DFT results

Within r²SCAN+U, CoAlBO₄ (Imma, orthorhombic) is found to have a cell volume V (28 atoms) of 223.7 Å³. LiAgGa₂O₄ (P3m1, trigonal) was studied in GGA-PBEsol, where its volume of the unit cell (Z = 2) equals 191.8 Å³. Within r²SCAN, In2PAs (Pmc21) is found to have a unit cell volume of 216.5 Å³, a number of formula units Z of 2 and a volume per atom of 27.07 Å³. Within GGA-PBEsol, orthorhombic antiperovskite Ba₃GeO is found to have a unit cell volume (20 atoms) of 595.9 Å³ and a volume per atom of 29.79 Å³. Mg3Rh2Sb4 (P3m1) was studied in r²SCAN+rVV10, where its unit cell volume equals 1580 Å³ and its number of formula units Z equals 8. Mn₂Cu₂N (P4/mmm, tetragonal) was studied in GGA-PBEsol, where its conventional cell volume equals 55.75 Å³ and its number of formula units Z equals 1. In₄As₃Bi (P4̄3m, cubic) was studied in r²SCAN, where its volume of the conventional unit cell (8 atoms) equals 246.7 Å³. sodium bismuth sulfide (R3̄m, rhombohedral) was studied in GGA-PBE, where its cell volume (hexagonal axes, 12 atoms) equals 293.5 Å³ and its volume per atom equals 24.46 Å³. Within r²SCAN, Fe₃Ni₆Cu (P2₁/m, monoclinic) is found to have a unit cell volume (Z = 2) of 221.8 Å³. Within r²SCAN, TlRbH₂ (P4/mmm, tetragonal) is found to have a volume of the conventional unit cell of 82.56 Å³ and a number of formula units Z of 1. Within r²SCAN, HfWCr₄ (F4̄3m, cubic) is found to have a volume of the conventional unit cell (24 atoms) of 329.0 Å³. Within GGA-PBEsol, Ba₂GaTaO₆ (Fm3̄m, cubic) is found to have a volume of the conventional unit cell of 518.5 Å³ and a number of formula units Z of 4. Ba₂HgS₅ (Pnma, orthorhombic) was studied in r²SCANh, where its unit cell volume (32 atoms) equals 897.9 Å³. Ti₂Ir (I4/mcm, tetragonal) was studied in PET-MAD-S 1.6 (machine-learned potential), where its cell volume (12 atoms) equals 200.5 Å³. Within WC, Pd5AuP (P4/mmm) is found to have a unit cell volume (7 atoms) of 105.6 Å³. Ca₂Ti₂SnSiO₁₀ (C2, monoclinic) was studied in r²SCAN+D3(BJ)-ATM, where its conventional cell volume equals 392.7 Å³ and its number of formula units Z equals 2. Within PET-OMat-S (machine-learned potential), chalcopyrite CdSnSb₂ is found to have a cell volume of 581.0 Å³ and a number of formula units Z of 4. defect chalcopyrite zinc indium selenide was studied in MACE-MPA-0 (machine-learned potential), where its unit cell volume equals 399.7 Å³, its number of formula units Z equals 2 and its volume per atom equals 28.55 Å³. HfZr₄CN₄ (R3m, rhombohedral) was studied in PET-MAD-S 1.6 (machine-learned potential), where its unit cell volume (hexagonal axes) equals 368.0 Å³ and its number of atoms in the cell equals 30. Within r²SCAN, LiCo₅ (C2/m, monoclinic) is found to have a unit-cell volume of 130.8 Å³, a number of atoms in the cell of 12 and a volume per atom of 10.90 Å³. Within GGA-PBE, KScSn₂O₆ (Pmm2, orthorhombic) is found to have a unit cell volume of 140.6 Å³, a number of atoms in the cell of 10 and a volume per atom of 14.06 Å³. Within vdW-DF2, LiScS₂ (P3m1, trigonal) is found to have a unit cell volume (8 atoms) of 154.2 Å³. hafnium titanate (R3̄m, rhombohedral) was studied in GGA-PBEsol, where its volume of the conventional unit cell (hexagonal axes, 18 atoms) equals 177.2 Å³. YZrSe3 (P21/m) was studied in PET-MAD-S 1.6 (machine-learned potential), where its unit cell volume equals 243.3 Å³ and its number of formula units Z equals 2. Hf₃SnO₈ (P4̄m2, tetragonal) was studied in GGA-PBEsol, where its unit cell volume equals 131.9 Å³ and its number of atoms in the cell equals 12. Within r²SCAN, AgGeSiP₃ (Cc, monoclinic) is found to have a unit-cell volume (Z = 4) of 482.6 Å³ and a volume per atom of 20.11 Å³. Within PET-OMat-S (machine-learned potential), PdBiSb (P1̄, triclinic) is found to have a unit cell volume (6 atoms) of 149.5 Å³ and a volume per atom of 24.91 Å³. Within PET-OMAD-S (machine-learned potential), BaSrTi2O6 (P4/mmm) is found to have a cell volume (10 atoms) of 121.7 Å³ and a volume per atom of 12.17 Å³. Within MACE-MPA-0+D3(BJ) (machine-learned potential), CaBiO₂Br (P2₁/m, monoclinic) is found to have a cell volume (10 atoms) of 201.0 Å³. Within r²SCAN+U, Cr5O12 (R32) is found to have a cell volume (hexagonal axes, 51 atoms) of 756.3 Å³ and a volume per atom of 14.83 Å³. Within GGA-PBE, TaNb (P4/nmm, tetragonal) is found to have a volume of the unit cell of 145.5 Å³ and a number of formula units Z of 4. Sr₂Mo₃O₅ (I4/mmm, tetragonal) was studied in r²SCAN, where its unit cell volume (80 atoms) equals 1117 Å³.